First-principles data

orthorhombic MgLa<sub>2</sub> (space group Fmmm); TM; unit cell volume 387.8 Å³; number of atoms in the cell 12; volume per atom 32.32 Å³
CaC2-II (space group C2/c); DFT (r2SCAN); unit cell volume 193.9 Å³; number of formula units Z 4
rhombohedral YCu<sub>3</sub>Se<sub>3</sub> (space group R-3); SevenNet-0 (machine-learned potential); unit cell volume (hexagonal axes) 841.3 Å³; number of formula units Z 6
monoclinic LaTe<sub>3</sub> (space group P2<sub>1</sub>/m); r²SCAN+D4; unit cell volume (Z = 2) 289.8 Å³; volume per atom 36.23 Å³
trigonal PdNiGe (space group P3m1); DFT-PBEsol (remark: doubtful: it relaxed to a cell whose proportions differ from the given one's by over 8%); unit cell volume (6 atoms) 79.71 Å³
triclinic Hg<sub>3</sub>Cd<sub>8</sub>ReTe<sub>12</sub> (space group P1); r²SCAN+rVV10; unit cell volume 825.4 Å³; number of atoms in the cell 24
monoclinic Mg<sub>2</sub>HfIn (space group C2/m); OFR2; unit cell volume 164.0 Å³; number of formula units Z 2
orthorhombic AgSbSn (space group Pmc2<sub>1</sub>); PET-OMat-S (machine-learned potential); unit cell volume 151.4 Å³; number of atoms in the cell 6
Pb4SnTe5 (space group I4/mmm); DFT-PBEsol; unit cell volume (Z = 2) 659.7 Å³
Ba3YB3N6 (space group R-3m); DFT-PBE; unit cell volume (hexagonal axes) 702.8 Å³; number of atoms in the cell 39; volume per atom 18.02 Å³
cubic HfO (space group Fm-3m); MACE-MPA-0 (machine-learned potential); unit cell volume 92.57 Å³; number of formula units Z 4
rhombohedral Bi<sub>2</sub>MgSe<sub>4</sub> (space group R-3m); r²SCAN+rVV10; unit cell volume (hexagonal axes, Z = 3) 560.1 Å³
K2BiAsSnS6 (space group P3); DFT (LDA); unit cell volume (Z = 1) 277.4 Å³; volume per atom 25.21 Å³
RbPbBr3 (space group Pna21); r²SCAN+rVV10; unit cell volume (Z = 4) 731.2 Å³
LiUFe4P4 (space group Cmmm); PET-OMat-S (machine-learned potential); unit cell volume (Z = 2) 264.0 Å³; volume per atom 13.20 Å³
tetragonal NpCl<sub>4</sub> (space group I4<sub>1</sub>/amd); r²SCAN+rVV10; unit cell volume (20 atoms) 511.4 Å³
monoclinic W<sub>3</sub>Ru (space group P2/m); DFT-PBE; unit cell volume 62.47 Å³; number of formula units Z 1; volume per atom 15.62 Å³
orthorhombic MoWC (space group Pmn2<sub>1</sub>); PET-OMAD-S (machine-learned potential); unit cell volume (6 atoms) 73.43 Å³
monoclinic Ga<sub>8</sub>O<sub>5</sub>(BO<sub>4</sub>)(BO<sub>3</sub>)<sub>3</sub> (space group Cm); r²SCAN+rVV10; unit cell volume 672.6 Å³; number of formula units Z 2
rhombohedral GeSb<sub>2</sub>Se<sub>2</sub>Te<sub>2</sub> (space group R3m); DFT (LDA); unit cell volume (hexagonal axes, Z = 3) 568.8 Å³
Cr2MoO9 (space group Cmmm); PW91; unit cell volume (24 atoms) 328.6 Å³
hexagonal MgCo<sub>6</sub>P<sub>4</sub> (space group P-6m2); DFT-PBE; unit cell volume (11 atoms) 125.4 Å³
NaClO3 (space group P213); r²SCAN+D3; unit cell volume (Z = 4) 273.2 Å³
HfZr7C4N (space group R3m); HISS; unit cell volume (hexagonal axes) 604.4 Å³; number of atoms in the cell 39
orthorhombic NiCu<sub>5</sub> (space group Cmmm); HISS; unit cell volume (12 atoms) 139.3 Å³
tetragonal Ca<sub>2</sub>AsH (space group P4/nmm); N12; unit cell volume 153.3 Å³; number of atoms in the cell 8; volume per atom 19.17 Å³
monoclinic Pt<sub>2</sub>Ni<sub>2</sub>GeSi<sub>3</sub> (space group Pm); SevenNet-0 (machine-learned potential); unit cell volume (8 atoms) 113.5 Å³
triclinic (H<sub>3</sub>O)<sub>4</sub>RhHfF<sub>12</sub> (space group P-1); r²SCAN+rVV10; unit cell volume 290.4 Å³; number of formula units Z 1
cubic Zn<sub>6</sub>SnO<sub>8</sub> (space group Fm-3m); DFT (r2SCAN); unit cell volume (60 atoms) 638.6 Å³
rhombohedral CuGaO<sub>2</sub> (space group R3m); DFT-PBEsol; unit cell volume (hexagonal axes) 142.2 Å³; number of formula units Z 3
hexagonal Zr<sub>3</sub>Rh<sub>2</sub>IrSn<sub>3</sub> (space group P-62m); DFT (r2SCAN); unit cell volume (Z = 1) 172.6 Å³
tetragonal Ta<sub>4</sub>Mn (space group I4/m); PET-OMat-S (machine-learned potential); unit cell volume (Z = 2) 168.1 Å³